Computed values

Task: estimate the r²SCAN result for CrGa intermetallic (space group Pm-3m, No. 221).
Answer: unit cell volume (2 atoms) 29.47 Å³ and volume per atom 14.74 Å³

Task: estimate the GGA-PBE result for TiWRu3Ni3 intermetallic (space group Pmm2, No. 25).
Answer: unit cell volume 105.2 Å³ and number of atoms in the cell 8